Simulation summary

1. Li2ThBr6 [P-31m]: r2SCAN+rVV10 minimum lithium–bromine bond distance d_min 2.76 Å, minimum thorium–bromine bond distance d_min 2.84 Å
2. orthorhombic LaTiO3: r²SCAN minimum titanium–oxygen bond distance d_min 2.01 Å, minimum lanthanum–oxygen bond distance d_min 2.43 Å
3. KFeNp2S4 [Cmcm]: r²SCAN minimum iron–sulfur bond distance d_min 2.35 Å, minimum neptunium–sulfur bond distance d_min 2.78 Å, minimum potassium–sulfur bond distance d_min 3.14 Å
4. SrCa2Ag [P4/mmm]: r²SCAN minimum calcium–silver bond distance d_min 3.22 Å, smallest strontium–strontium separation d_min 3.82 Å
5. Cu2ZnSiSe2S2 [Fmm2]: r²SCAN minimum silicon–sulfur bond distance d_min 2.17 Å, minimum copper–sulfur bond distance d_min 2.27 Å, minimum silicon–selenium bond distance d_min 2.29 Å, minimum zinc–sulfur bond distance d_min 2.39 Å
6. ZrBi3 [Cmcm]: r2SCAN+rVV10 minimum zirconium–bismuth bond distance d_min 3.05 Å, smallest bismuth–bismuth separation d_min 3.07 Å
7. ScInSn2 [P4/mmm]: r²SCAN smallest tin–tin separation d_min 2.91 Å, minimum scandium–indium bond distance d_min 3.07 Å
8. Ba3Tb2O5Cl2 [I4/mmm]: r²SCAN minimum terbium–oxygen bond distance d_min 2.14 Å, minimum barium–oxygen bond distance d_min 2.75 Å, minimum terbium–chlorine bond distance d_min 2.99 Å
9. Fe4RhPt [F-43m]: r²SCAN smallest iron–iron separation d_min 2.38 Å, minimum iron–platinum bond distance d_min 2.80 Å, minimum iron–rhodium bond distance d_min 2.80 Å
10. Y4Pd3Ga16 [P4/mmm]: r²SCAN minimum palladium–gallium bond distance d_min 2.54 Å, smallest gallium–gallium separation d_min 2.58 Å, minimum yttrium–gallium bond distance d_min 3.00 Å
11. Ca2FeO4 [Cmce]: r2SCAN+U minimum iron–oxygen bond distance d_min 1.90 Å, minimum calcium–oxygen bond distance d_min 2.26 Å
12. SrRhCuAs2 [I-4m2]: r²SCAN minimum copper–arsenic bond distance d_min 2.45 Å, minimum rhodium–arsenic bond distance d_min 2.45 Å, minimum strontium–arsenic bond distance d_min 3.32 Å